DFT results

With LDA, we obtain for LiRh2Ge (Immm) a cell volume of 97.86 Å³ and a number of atoms in the cell of 8. Calculations on the tantalum ruthenium sulfide TaRuS$_{4}$ (#14) with r2SCAN yield a volume of the unit cell of 202.4 Å³ and a number of formula units Z of 2.